DFT results

Crystal, Space group, Method, Total spin moment [μB/formula unit]
Ba2BiVO6, Pm, PBE, 0.43